First-principles data

Within r2SCAN shifted to the HSE06 gap+SOC, hexagonal BiBa2Li2P (P-6m2) is found to have a computed onset above band gap of 0.43 eV, an onset of direct absorption at 10 per μm of 1.76 eV, a direct absorption at 589 nm of 19 per μm and an efficiency of an ideal solar cell 0.5 μm thick by direct absorption of 16.3 %.
Within HSE06+SOC, electrons in SrHfSiO5 (C2/c) is found to have a Seebeck coefficient at 600 K (doping 1e+18 per cm³) of -539 μV/K, a Seebeck coefficient at 600 K (doping 1e+19 per cm³) of -343 μV/K, a Seebeck coefficient at 600 K (doping 1e+20 per cm³) of -166 μV/K and a Seebeck coefficient at 600 K (doping 1e+21 per cm³) of -77 μV/K.
Within r2SCAN+SOC, chalcopyrite MgSiP2 is found to have a undoped Seebeck coefficient (a, 900 K) of -462 μV/K and a undoped Seebeck coefficient (c, 900 K) of -473 μV/K.
a-Ge6Sb24Se70 was studied in r2SCAN+rVV10 (remark: a learned potential made the glass; its conductivities tend to be high), where its Cahill-Pohl minimum thermal conductivity at 300 K equals 0.26 W/(m K), its Cahill-Pohl minimum thermal conductivity at high temperature equals 0.26 W/(m K), its longitudinal speed of sound equals 2.19 km/s and its transverse speed of sound equals 1.19 km/s.
Within DFT (r2SCAN), a neutral Ru vacancy in cubic RuWGe2 (Fm-3m) (32-atom supercell) is found to have a density of states within about 0.4 eV of the Fermi level of 0.929 states/eV per atom.
cubic AgZr3N (Pm-3m) was studied in DFT (r2SCAN), where its interband ε2 (0.5 eV) equals 3.1, its interband ε2 (0.75 eV) equals 23, its interband ε2 (1 eV) equals 24, its interband ε2 (1.25 eV) equals 22, its interband ε2 (1.5 eV) equals 21 and its interband ε2 (2 eV) equals 17.
Within DFT (r2SCAN), wolframite-type TaScO4 is found to have a bulk modulus of 190 GPa.
Sb on the Se site in monoclinic BaAsSe3 (P21/c) (reduced coordinates (0.36, 0.5, 0.27), position 4e) was studied in r2SCAN+rVV10 with HSE06 band edges (remark: further charges may be stable), where its zero phonon line (hole capture at charge -1) equals 1.25 eV, its relaxation energy (hole capture at charge -1) equals 0.27 eV, its mean phonon energy (hole capture at charge -1) equals 20 meV and its emission peak if radiative (hole capture at charge -1) equals 0.98 eV.
Within DFT (r2SCAN), LuNi2Be3 (P6/mmm) is found to have a unscreened plasma energy of free electrons of 5.80 eV, a least unscreened plasma energy over polarisations of 5.07 eV, a lowest plasmon of 17.99 eV, a plasmonic quality −ε1/ε2 at 633 nm of 0.45, a sunlight absorbed by an opaque piece of 33 % and a daylight through a 10 nm film of 34 %.
tetragonal RhSbO4 (I41md) was studied in DFT (r2SCAN) (remark: without LO-TO splitting), where its highest zone-center phonon equals 774 cm⁻¹.
Within r2SCAN+rVV10, orthorhombic CuLa2BaS4 (Cmcm) is found to have a width of hyperbolic range of 0.55 eV and a mean interband ε2 from 800 to 2500 nm of 5.2.
Within hybrid DFT (HSE06), Pt2TiO6 (Pbcn) is found to have a lattice thermal conductivity in its best direction at 300 K by the Boltzmann equation in HSE06 of 28.38 W/(m K).
monoclinic ordered LiInTe1.5Se0.5 (C2) was studied in r2SCAN+rVV10, where its computed band gap equals 1.86 eV.
orthorhombic W3Ta3B4 (Amm2) was studied in DFT (r2SCAN), where its shear modulus equals 218 GPa, its Young's modulus equals 533 GPa, its Poisson ratio equals 0.22, its density equals 15.8 g/cm³, its hydrostatic bulk modulus equals 317 GPa and its universal anisotropy index equals 0.09.
Within DFT (r2SCAN), monoclinic Rh3Zr4Ge (Pm) is found to have an electrons per atom (filled shells, Zr 4d) of 2.9, a band centre from the Fermi level (filled shells, Zr 4d) of -2.40 eV, an electrons per atom (filled shells, Rh 4d) of 8.3, a band centre from the Fermi level (filled shells, Rh 4d) of -2.98 eV, an electrons per atom (filled shells, Ge 4s) of 1.4 and a band centre from the Fermi level (filled shells, Ge 4s) of -9.18 eV.
orthorhombic ZnCa2AsP (Cmc21) was studied in DFT (r2SCAN), where its powder d equals 8.53 pm/V, its largest d with pump and harmonic polarised alike equals 17.9 pm/V and its Miller ratio equals 0.018 pm/V.
tetragonal Pa2Na2O5Cl2 (I4/mmm) was studied in DFT (r2SCAN), where its electron effective mass equals 9.60 electron masses.
rhombohedral Sn5Se6 (R-3m) (biaxially strained by +1% in the (0001) plane) was studied in rev-vdW-DF2, where its volume equals 27.0 Å³ per atom.
CoHfF6 (R-3) was studied in r2SCAN+U, where its energy above hull equals 15 meV/atom, its density equals 4.92 g/cm³ and its formation energy with spin-orbit coupling equals -3.427 eV/atom.
tetragonal Zn4RhBa2 (I4/mmm) was studied in DFT (r2SCAN), where its resistivity times mean free path along worst axis equals 29.9 ×10⁻¹⁶ Ω m².
the (10-14) rhombohedral PtMn2Ba3O9 surface (R-3m) (outermost layer a half layer of Mn2O2, subsurface 2 O) was studied in r2SCAN+U, where its surface energy equals 1.08 J/m².
MgAu2Ga (P63/mmc) (+1.5% biaxial strain in the (11-20) plane) was studied in r2SCAN+rVV10, where its density of states within about 0.2 eV of the Fermi level equals 0.206 states/eV per atom.
Within r2SCAN+rVV10, a cubic Li2Se(111)/rhombohedral Al2O3(0001) stack is found to have a work of separation of 1.40 J/m², a shortest distance across of 1.88 Å and an interface dipole of -0.779 eV.
Within DFT (r2SCAN), WAl12 (Im-3) is found to have a resistivity rise at 300 K of 0.40 % per K, a resistivity at 77 K of 2.3 μΩ cm, a resistivity of 8nm wire along best of three axes at 300 K of 52 μΩ cm, a current weighted mean free path at 300 K of 11 nm, a Drude lifetime at 300 K of 15 fs and an electronic thermal conductivity by Wiedemann Franz at 300 K of 31 W/(m K).